| Crystal | Space group | Theory | Result | lab value |
|---|---|---|---|---|
| CoAl4 | R-3m | r2SCAN+rVV10 | net spin moment 0.2 Bohr magnetons per atom | - |
| In3Pd2RhY3 | P-62m | r2SCAN | G 25.6 GPa; Young modulus 70.6 GPa; ν 0.38; density 7.91 g cm⁻³; bulk modulus B 96.7 GPa; universal elastic anisotropy index 0.95 | - |
| Si(110) covered by Ti2AlC | - | r2SCAN | interfacial energy -0.20 J m⁻² | - |
| AlCu | P4mm | HSE06 | calculated energy gap 0.0 eV | AlCu (body-centered orthorhombic): band gap 0 eV (metallic, no gap) |